SrMgAl4 (space group P6/mmm, No. 191) by DFT (r2SCAN) => reflectance at 450 nm 67 %, reflectance at 550 nm 66 %, reflectance at 633 nm 65 %, reflectance at 650 nm 64 %